Compound; Symmetry; Method; Result
Rb₂KTl₃Cl₆; C2/m; r²SCAN+rVV10; "energy above hull (E_hull) 25 meV per atom; E_coh 3.18 eV atom⁻¹; ρ_calc 4.36 g/cc; formation enthalpy with spin-orbit coupling -1.679 eV atom⁻¹"
sodium dititanate; C2/m; r²SCAN; mean atomic volume 13.5 Å³ per atom